[PBE0] rutile CrO2 in P42/mnm: spin moment of Cr = 1.80 μB
[r2SCAN+rVV10] CuGdS₂SrTe in Cmcm, No. 63: sizes of spin moments (with spin-orbit coupling, Gd) = 6.94 μB
[r2SCAN with HSE06 band edges] Ca2SnO4 in Pbam, Sn on Ca's site (remark: further charges may be stable): transition level above valence band (+2/0) = 3.23 eV, transition level below conduction band (+2/0) = 1.26 eV
[r2SCAN] AgMg₅Pt₄ in P4/mmm, No. 123: unscreened plasma energy of free electrons = 6.63 eV, least unscreened plasma energy over polarisations = 6.19 eV, lowest plasmon = 15.27 eV, plasmonic quality −ε1/ε2 at 633 nm = 0.85, sunlight absorbed by an opaque piece = 26 %, daylight through a 10 nm film = 29 %
[r2SCAN] Ti3Rh5Pd in P63/mcm: mean Bader basin volume (Ti) = 9.1 Å³, mean Bader basin volume (Rh) = 17.2 Å³, mean Bader basin volume (Pd) = 16.5 Å³
[r2SCAN] Ag₂BaPt₃ in P6/mmm, No. 191: states at Fermi level with spin-orbit coupling = 0.33 per eV per atom
[r2SCAN] CsLaO₄Si in P2₁/c, No. 14: volume = 16.0 Å³ per atom
[r2SCAN] CrCs₂Cu₂S₄ in P4₂/mcm, No. 132: magnetisation = 0.11 T
[r2SCAN] SrAu2ZnIn in I-4m2: states at Fermi level with spin-orbit coupling = 0.48 per eV per atom
[r2SCAN] GaMn₄Pt₁₅ in P4/mmm, No. 123: electrons per atom (filled shells, Mn 3d) = 5.5, band centre from the Fermi level (filled shells, Mn 3d) = -2.85 eV, electrons per atom (filled shells, Pt 5d) = 9.0, band centre from the Fermi level (filled shells, Pt 5d) = -3.47 eV, electrons per atom (filled shells, Ga 4s) = 1.3, band centre from the Fermi level (filled shells, Ga 4s) = -7.05 eV
[Boltzmann equation in PET-MAD, on a structure that the potential relaxed and DFT didn't] CsRbHfTaON3 in Pbca, temperature: 300: share of the lattice thermal conductivity that is tunnelling between modes at 300 K by the Boltzmann equation in a learned potential = 48.64 %, share of the heat-carrying phonons' scattering that is by four-phonon collisions at 300 K by the Boltzmann equation in a learned potential = 22.9 %, free path beyond which half of the heat is carried at 300 K by the Boltzmann equation in a learned potential = 2.8 nm, lattice thermal conductivity along a at 300 K by the Boltzmann equation in a learned potential = 1.13 W/(m K), lattice thermal conductivity along b at 300 K by the Boltzmann equation in a learned potential = 1.11 W/(m K), lattice thermal conductivity along c at 300 K by the Boltzmann equation in a learned potential = 1.13 W/(m K)
[Boltzmann equation in PET-MAD, on a structure that the potential relaxed and DFT didn't] Cd₂RaSb₂ in Pnma, No. 62, temperature: 300: mean lattice thermal conductivity at 300 K by the Boltzmann equation in a learned potential = 0.63 W/(m K), lattice thermal conductivity in its best direction at 300 K by the Boltzmann equation in a learned potential = 0.84 W/(m K), lattice thermal conductivity in its worst direction at 300 K by the Boltzmann equation in a learned potential = 0.53 W/(m K), ratio of the best direction's lattice thermal conductivity to the worst's at 300 K by the Boltzmann equation in a learned potential = 1.59, mean lattice thermal conductivity with one isotope of each element at 300 K by the Boltzmann equation in a learned potential = 0.63 W/(m K), mean width of the phonons, as a share of their frequency, at 300 K by the Boltzmann equation in a learned potential = 3.76 %